Calculated properties

FLaPRh (space group P4/nmm, no. 129) by HSE06 (remark: doubtful: it includes the strain energy of another functional's geometry) => enthalpy of formation -2.36 eV atom⁻¹
C<sub>3</sub>ScZr<sub>2</sub> (space group C2/m, no. 12) by r2SCAN => enthalpy of formation -0.79 eV atom⁻¹
AlGaSSeTe (space group Pc, no. 7), 2 + 2 superlattice by r2SCAN => enthalpy of formation -0.76 eV atom⁻¹
Ba<sub>2</sub>BiNbO<sub>6</sub> (space group C2/m, no. 12) by WC => enthalpy of formation -2.66 eV atom⁻¹
Pd<sub>5</sub>SbTl (space group P4/mmm, no. 123) by r2SCAN => enthalpy of formation -0.37 eV atom⁻¹
Cr<sub>7</sub>Nb<sub>6</sub> (space group R-3m, no. 166) by PBEsol => enthalpy of formation 0.01 eV atom⁻¹
ordered GaP<sub>0.25</sub>As<sub>0.75</sub> (space group P3m1, no. 156) by HSE06 (remark: doubtful: it includes the strain energy of another functional's geometry) => enthalpy of formation -0.46 eV atom⁻¹
Co<sub>3</sub>Sn<sub>7</sub> (space group Im-3m, no. 229) by r2SCAN => enthalpy of formation 0.12 eV atom⁻¹